Computed values

* Sc2BiSb (P3m1, #156), 2 + 2 superlattice: rVV10 density of states within about 0.4 eV of the Fermi energy 0.276 states/eV per atom
* TlAgTe (Pnma, #62), iron substituting for silver (Fe(Ag)): r²SCAN+rVV10 with HSE06 band edges unpaired-spin count for q = +2 5, unpaired-spin count for q = +1 4, unpaired-spin count for q = 0 3